formula; space group; case; functional; remark; result; expt.
Ag2O; Ibam, No. 72; -; r2SCAN meta-GGA; -; heat of formation -0.13 eV per atom; Ag2O (cubic, Pn-3m): formation enthalpy = -31 kJ/mol (298 K)
Im-3m V(100)/Cmc2_1 Ag2GeS3(110) interface; -; -; r2SCAN+rVV10; -; "minimum distance across the interface d_min 2.27 Å; potential step due to the interface dipole -0.96 eV"; -
BaLaAuSe2S; Cmcm, No. 63; -; r2SCAN+rVV10; -; volume per atom 27.0 Å3/atom; -
MgTiO3(10−14) covered by V(110); -; -; r2SCAN+rVV10; this method failed a lab check: a work of adhesion's change between two substrates; "work of interfacial separation per unit area 2.45 J/m^2; W_adh (upper limit 2 × metal surface energy) 2.45 J/m^2; contact angle θ 99 deg"; -
Ta2Ni2Pt; P4/mbm, No. 127; -; r2SCAN meta-GGA; -; heat of formation -0.45 eV per atom; -
P6_3/mmc Cr2AlC(10-10)/Cmc2_1 BaMgF4(010) interface; -; -; r2SCAN+rVV10; -; "minimum distance across the interface d_min 1.82 Å; potential step due to the interface dipole 0.09 eV"; -
BiScIn2O6; R3, No. 146; -; r2SCAN meta-GGA; -; "one-dimensional rms displacement of Bi atoms at 298 K 0.078 Å; one-dimensional rms displacement of Sc atoms at 298 K 0.072 Å; one-dimensional rms displacement of In atoms at 298 K 0.071 Å; one-dimensional rms displacement of O atoms at 298 K 0.086 Å"; -
Ag3AlP2; P1, No. 1; -; r2SCAN+rVV10; -; volume per atom 18.7 Å3/atom; -
Ga6AlSn; P4/mmm, No. 123; -; r2SCAN meta-GGA; -; calculated energy gap including spin-orbit interaction 0.00 eV; -
CaSeO4; P6422; -; HSE06 hybrid DFT; -; calculated band gap 5.99 eV; -
Ta6B5S6; P31m, No. 157; -; r2SCAN meta-GGA; -; "density ρ 8.48 g/cc; cohesive energy Ec 6.65 eV per atom; electronic density of states at the Fermi level N(EF) 0.201 per eV per atom"; -
Gd3WO6(BO3); P6_3, No. 173; -; r2SCAN meta-GGA; -; "distance to the convex hull 0.0 meV/atom; cohesive energy Ec 6.97 eV per atom; density ρ 7.84 g/cc; SOC-corrected formation energy -3.269 eV per atom"; -
SrLaZnRuO6; Pc, No. 7; T = 300 K; r2SCAN meta-GGA; -; "κph 3.0 W m⁻¹ K⁻¹; isotopically pure lattice thermal conductivity 3.0 W m⁻¹ K⁻¹; κph with boundary scattering for 100 nm grains 2.2 W m⁻¹ K⁻¹; lattice contribution to the thermal diffusivity 1.1 mm²/s; isochoric volumetric heat capacity 2.73 MJ/(m³ K); anharmonic linewidth/frequency (heat-capacity-weighted, %) 3.2"; -
KZnPuSe3; Cmcm, No. 63; -; HSE06 hybrid DFT; -; calculated minimum direct band gap 2.23 eV; -
La7YGa8O24; R32, No. 155; -; HSE06 hybrid DFT; -; "density ρ 7.14 g/cc; energy above the convex hull of competing phases 37 meV/atom"; -
Fm-3m Ir(100) on I41/a CaMoO4(001); -; -; r2SCAN+rVV10; this method failed a lab check: work of separation; interface separation energy 1.09 J/m^2; -
P4/nmm WO3(001) on P4/nmm SnO(001); -; -; r2SCAN+rVV10 with HSE06 band edges; -; "band offset VBM(WO3) − VBM(SnO) -2.00 eV; band offset CBM(WO3) − CBM(SnO) -0.579 eV"; -
EuPtSn; Pnma, No. 62; -; r2SCAN meta-GGA; -; "elastic modulus c11 123 GPa; elastic modulus c12 49.5 GPa; elastic modulus c13 65.7 GPa; elastic modulus c22 149 GPa; elastic modulus c23 82.8 GPa; elastic modulus c33 136 GPa"; -
MgGeZn2O4; Pmm2, No. 25; -; HSE06 hybrid DFT; -; volume per atom 13.5 Å3/atom; -
Ba3ZnRu2O9(0001) slab; P6_3/mmc, No. 194; terminated by a half layer of Zn, with 3 O beneath, from the bulk band edges; r2SCAN meta-GGA; -; valence band maximum below the vacuum level 4.61 eV; -
CuAlS2; P-4m2; -; r2SCAN meta-GGA; -; "ratio of bulk modulus to shear modulus 2.38; longitudinal wave velocity 6.32 km/s; speed of sound (transverse waves) 3.28 km/s; mean sound velocity vm 3.67 km/s; T_Debye 414 K; minimum phonon thermal conductivity 1.0 W m⁻¹ K⁻¹"; -
ZnTaO3F; P-1; holes; r2SCAN + SOC; -; "S (600 K, doping 1e+18 cm⁻³) 786 μV K⁻¹; S (600 K, doping 1e+19 cm⁻³) 587 μV K⁻¹; S (600 K, doping 1e+20 cm⁻³) 390 μV K⁻¹; S (600 K, doping 1e+21 cm⁻³) 199 μV K⁻¹"; -
Ga2IBr; C2/m; -; evGW@r2SCAN; doubtful; calculated Eg^dir 1.442 eV; -
Cs2NaCu2Cl6; C2/m, No. 12; -; r2SCAN+U+rVV10; -; volume per atom 28.0 Å3/atom; -